Task: estimate the r2SCAN+rVV10 result for NaH2Cl3 [P21/m].
Answer: hole mass (along b) 1.2 m_e and hole mass (along a) 5.6 m_e

Task: estimate the r2SCAN+SOC result for p-type carriers in Mg₃HgSe₄ [Pmn2₁, No. 31].
Answer: Seebeck coefficient at 300 K (doping 1e+18 per cm³) 572 μV/K, Seebeck coefficient at 300 K (doping 1e+19 per cm³) 376 μV/K, Seebeck coefficient at 300 K (doping 1e+20 per cm³) 193 μV/K and Seebeck coefficient at 300 K (doping 1e+21 per cm³) 58 μV/K

Q: What does r2SCAN give for CaNi3Cu2 [P6/mmm]?
A: The elastic constant (C11) is 193 GPa, the elastic constant (C12) is 79.4 GPa, the elastic constant (C13) is 85.4 GPa, the elastic constant (C33) is 262 GPa and the elastic constant (C44) is 64.0 GPa.

Q: What does r2SCAN give for LaRh₃Si₂ [P6/mmm, No. 191]?
A: The field gradient Vzz (La) is 16.1 ×10²¹ V/m², the field gradient's asymmetry (La) is 0.00, the quadrupole coupling size (La) is 80.4 MHz, the highest NQR line (La) is 17.2 MHz, the field gradient Vzz (Rh) is 2.35 ×10²¹ V/m² and the field gradient's asymmetry (Rh) is 0.09.

Task: estimate the r2SCAN+rVV10 result for La₅YP₆ [C2/m, No. 12].
Answer: nearest neighbours (Y–P) 2.93 Å and nearest neighbours (La–P) 2.99 Å

Q: What does r2SCAN+rVV10 give for CsMnAs [P4/nmm, No. 129]?
A: The quadrupole coupling size (Mn) is 20.2 MHz, the highest NQR line (Mn) is 6.06 MHz, the field gradient Vzz (As) is -0.20 ×10²¹ V/m², the field gradient's asymmetry (As) is 0.00, the quadrupole coupling size (As) is 1.53 MHz and the highest NQR line (As) is 0.763 MHz.

Task: estimate the LDA result for YGaH₆ [R3̄m, No. 166].
Answer: density of states within about 0.2 eV of the Fermi level 0.128 states/eV per atom

Q: What does r2SCAN+rVV10 give for Li(110) on ZrC(001) (rock salt structure)?
A: The work of separation is 1.60 J/m², the work of adhesion (at most twice the metal's surface energy) is 1.10 J/m², the contact angle is 0 degrees and the spacing is 1.94 Å.

Task: estimate the r2SCAN+rVV10 result for YAuTe2 [R3m] (at 300 K).
Answer: median free path (heat carriers) 45 nm, median speed (heat carriers) 1.4 km/s and median lifetime (heat carriers) 22 ps

Task: estimate the r2SCAN+rVV10 result for Sr₄SbSe₂ [Cmcm, No. 63].
Answer: volume 35 Å³ per atom

Task: estimate the r2SCAN result for Ca₆AgZn [I4/mmm, No. 139].
Answer: calculated band gap 0.0 eV

Q: What does PBEsol give for FrRbK₂OCl₂ [I4mm, No. 107]?
A: The lowest optical phonon at the zone centre (negative if imaginary) is 30.29 cm⁻¹.